Simulation summary

CaMnO6Te (P312, No. 149), evaluated at temperature T = 600 K
functional: r2SCAN+U
phonon thermal conductivity in the a direction inside one 100 nm grain: 6.0 W/m·K
lattice contribution to the thermal conductivity along b within one grain of size 100 nm: 6.0 W/m·K
lattice thermal conductivity along the c axis within a single 100 nm grain: 2.3 W/m·K

NiF3 (R-3), at 600 K
functional: r2SCAN+U
phonon thermal conductivity in the a direction inside one 100 nm grain: 4.0 W/m·K
lattice contribution to the thermal conductivity along b within one grain of size 100 nm: 4.0 W/m·K
lattice thermal conductivity along the c axis within a single 100 nm grain: 5.4 W/m·K